* trigonal TaNb2Te4S2 (space group P3m1, no. 156): r²SCAN+rVV10 energy above hull 108 meV/atom, cohesive energy 4.92 eV/atom, states at Fermi level 0.61 per eV per atom, unenhanced Sommerfeld coefficient 12.87 mJ/(mol K²), density 6.86 g/cm³, formation energy with spin-orbit coupling -0.684 eV/atom
* Ni3Sn: r2SCAN volume change on forming from the elements -15.25 %, heat of formation -61.20 kJ/mol, energy above competing phases 2.92 kJ/mol, Young's modulus 198.400 GPa, bulk modulus 186.6 GPa, shear modulus 75.0 GPa
* tetragonal MoPt (space group P4/mmm, no. 123): PET-OMAD-S (machine-learned potential) lowest optical phonon at the zone centre (negative if imaginary) 134.9 cm⁻¹, mean linear thermal expansion coefficient at 300 K 8.009 10⁻⁶/K, thermal expansion coefficient across the c axis at 300 K 12.02 10⁻⁶/K, thermal expansion coefficient along the c axis at 300 K -0.007 10⁻⁶/K, mean Grüneisen parameter at 300 K 2.564, heat capacity at constant pressure at 300 K 48.52 J/(mol K)
* Ni3AuSn2 (space group P6/mmm), on the lattice of Ni3InSn2: PBEsol+DMFT electronic heat capacity coefficient γ 11.346 mJ/(mol K²)
* WB2 (space group R-3m): PBEsol entropy at 298.15 K 41.52 J/(mol K)
* orthorhombic ordered Hf0.25Zr0.25Ti0.5N (space group Pmm2, no. 25): PBEsol+DMFT electronic heat capacity coefficient γ 1.486 mJ/(mol K²)
* rock-salt NdBi: r²SCAN+rVV10 (remark: 4f levels left out) energy above hull 0.0 meV/atom, states at Fermi level 0.12 per eV per atom, unenhanced Sommerfeld coefficient 0.56 mJ/(mol K²), density 8.66 g/cm³, formation energy with spin-orbit coupling -1.198 eV/atom [experiment: formation enthalpy = -53.2 kcal/mol (NaCl type)]
* monoclinic ZrAgAu6 (space group C2/m, no. 12): r2SCAN energy above hull 30 meV/atom, cohesive energy 3.92 eV/atom, states at Fermi level 0.38 per eV per atom, unenhanced Sommerfeld coefficient 7.12 mJ/(mol K²), density 16.02 g/cm³, formation energy with spin-orbit coupling -0.296 eV/atom
* amorphous Si0.49H0.4N0.11 (ρ = 1.806 g/cm³): r²SCAN+rVV10 (remark: a learned potential made the glass) vibrational entropy at 300 K 1.64 k_B per atom, zero-point energy 134 meV/atom
* Ni13In9 with Fe on 4 of 13 Ni sites and Zn on 4 of 9 In sites: r2SCAN (remark: it fails the test of stability) volume change on forming from the elements -8.42 %, heat of formation -0.0543 eV/atom, energy above competing phases 0.13 eV/atom
* monoclinic Sr12As5N2 (space group C2/m, no. 12): r²SCAN+rVV10 energy above hull 74 meV/atom, cohesive energy 3.61 eV/atom, states at Fermi level 0.22 per eV per atom, unenhanced Sommerfeld coefficient 9.7 mJ/(mol K²), density 3.89 g/cm³
* monoclinic BaCuCrSe3 (space group P21/m, no. 11): r2SCAN isochoric heat capacity (50 K) 55.2 J/(mol K), isochoric heat capacity (100 K) 106.8 J/(mol K), isochoric heat capacity (200 K) 136.2 J/(mol K), isochoric heat capacity (298 K) 143.4 J/(mol K), isochoric heat capacity (600 K) 148.2 J/(mol K), isochoric heat capacity (1000 K) 148.8 J/(mol K)
* trigonal ScCu8Au3 (space group P3m1, no. 156): r2SCAN energy above hull 80 meV/atom, cohesive energy 3.94 eV/atom, states at Fermi level 0.34 per eV per atom, unenhanced Sommerfeld coefficient 9.5 mJ/(mol K²), density 11.64 g/cm³, formation energy with spin-orbit coupling -0.159 eV/atom
* tetragonal ThPd2Ge2 (space group I4/mmm, no. 139): r2SCAN energy above hull 0.0 meV/atom, cohesive energy 5.22 eV/atom, states at Fermi level 0.42 per eV per atom, unenhanced Sommerfeld coefficient 4.95 mJ/(mol K²), density 10.35 g/cm³, formation energy with spin-orbit coupling -0.836 eV/atom
* tetragonal ZrGeTe (space group P4/nmm, no. 129): PET-OMAD-S (machine-learned potential) lowest optical phonon at the zone centre (negative if imaginary) 91.32 cm⁻¹, mean linear thermal expansion coefficient at 300 K 10.83 10⁻⁶/K, mean Grüneisen parameter at 300 K 1.633, heat capacity at constant pressure at 300 K 72.66 J/(mol K), entropy at 298.15 K 104.88 J/(mol K)
* rhombohedral Fe3IrSi4 (space group R3, no. 146): PBEsol+DMFT electronic heat capacity coefficient γ 32.256 mJ/(mol K²)